{"formula": "N3 Nb2 Ta1", "sg": "P31m", "xc": "PET-OMAD-S (machine-learned potential)", "unit-cell volume [Å³]": 153.9, "number of formula units Z": 2}
{"formula": "F4 La1 Li1", "sg": "P-6m2", "xc": "GGA-PBEsol", "unit-cell volume [Å³]": 72.48, "number of atoms in the cell": 6}
{"formula": "Hf1 O4 Sn1", "sg": "Pnc2", "xc": "PW91", "unit-cell volume [Å³]": 150.5, "number of formula units Z": 2, "volume per atom [Å³]": 12.54}
{"formula": "MnFeO(BO3)", "sg": "Pnma", "xc": "r2SCAN+U", "unit-cell volume (28 atoms) [Å³]": 285.0, "volume per atom [Å³]": 10.18}